DFT results

compound, symmetry, theory, result
Pb3TiO5, "P21, No. 4", r2SCAN, convex hull distance ΔE_hull 32 meV atom⁻¹; cohesive energy 4.97 eV per atom; mass per unit volume 7.66 g cm⁻³; ΔH_f (incl. SOC) -1.847 eV per atom
barium selenite, "P21/c, No. 14", r2SCAN, convex hull distance ΔE_hull 40 meV atom⁻¹; cohesive energy 4.64 eV per atom; mass per unit volume 4.79 g cm⁻³
Li2AgCuBr4, "Pmn21, No. 31", r²SCAN+rVV10, convex hull distance ΔE_hull 43 meV atom⁻¹; cohesive energy 3.08 eV per atom; mass per unit volume 4.20 g cm⁻³
WMo2Se2S4, "P3m1, No. 156", r²SCAN+rVV10, convex hull distance ΔE_hull 20 meV atom⁻¹; cohesive energy 5.10 eV per atom; mass per unit volume 6.27 g cm⁻³; ΔH_f (incl. SOC) -0.858 eV per atom